{"formula": "As1 Pt5 Sc1", "sg": "No. 123", "xc": "r2SCAN", "energy above hull [meV/atom]": 0.0, "cohesive energy [eV/atom]": 5.86, "states at Fermi level [per eV per atom]": 0.17, "unenhanced Sommerfeld coefficient [mJ/(mol K²)]": 2.73, "density [g/cm³]": 16.03, "formation energy with spin-orbit coupling [eV/atom]": -0.767}
{"formula": "SrIr2Ge2", "sg": "I4/mmm", "xc": "r2SCAN", "vibrational entropy (50 K) [J/(mol K)]": 19.0, "vibrational entropy (100 K) [J/(mol K)]": 61.5, "vibrational entropy (200 K) [J/(mol K)]": 129.5, "vibrational entropy (298 K) [J/(mol K)]": 175.5, "vibrational entropy (600 K) [J/(mol K)]": 260.0, "vibrational entropy (1000 K) [J/(mol K)]": 323.5}
{"formula": "CsTlPb2Sb2", "sg": "P-3m1", "xc": "r2SCAN+rVV10", "energy above hull [meV/atom]": 11, "cohesive energy [eV/atom]": 2.73, "states at Fermi level [per eV per atom]": 0.36, "unenhanced Sommerfeld coefficient [mJ/(mol K²)]": 5.10, "density [g/cm³]": 7.64, "formation energy with spin-orbit coupling [eV/atom]": -0.228}
{"formula": "Mn4 Pd4 Pt5", "sg": "No. 87", "xc": "r2SCAN", "energy above hull [meV/atom]": 19, "cohesive energy [eV/atom]": 4.93, "states at Fermi level [per eV per atom]": 0.55, "unenhanced Sommerfeld coefficient [mJ/(mol K²)]": 16.8, "density [g/cm³]": 13.89, "formation energy with spin-orbit coupling [eV/atom]": -0.477}
{"formula": "Al2 Li1 Mg2 P1 Te4", "sg": "No. 4", "xc": "a learned potential, harmonic, at constant volume, without any electrons' part, on a structure that the potential relaxed and DFT didn't", "harmonic heat capacity at 298 K by a learned potential [J/(mol K)]": 225}
{"formula": "Co2 Sc3", "sg": "No. 12", "xc": "PBEsol+DMFT at 600 K with a fixed double counting", "magnetic ions' share of the states at the poorer edge of the gap by DMFT, taken as 0 if there is no gap or a wide band sets it [%]": 0.00, "electronic heat capacity coefficient by DMFT [mJ/(mol K²)]": 11.70}
{"formula": "Au1 Nb3", "sg": "No. 223", "case": "-3.6% biaxial strain parallel to (001)", "xc": "PBEsol+DMFT", "electronic heat capacity coefficient γ [mJ/(mol K²)]": 17.812, "observed": "unstrained Au1 Nb3 (A15, Pm-3n): Sommerfeld coefficient 22.84 mJ/(mol K²)"}
{"formula": "Au3 Ga1 Pd12", "sg": "No. 123", "xc": "r2SCAN", "energy above hull [meV/atom]": 9, "cohesive energy [eV/atom]": 4.06, "states at Fermi level [per eV per atom]": 1.02, "unenhanced Sommerfeld coefficient [mJ/(mol K²)]": 38.2, "density [g/cm³]": 13.13, "formation energy with spin-orbit coupling [eV/atom]": -0.170}